DFT results

Ca4PdCu3 (space group Pmm2) by r²SCAN → mean Ca Bader volume 15.9 Å³, mean Pd Bader volume 34.5 Å³, mean Cu Bader volume 30.2 Å³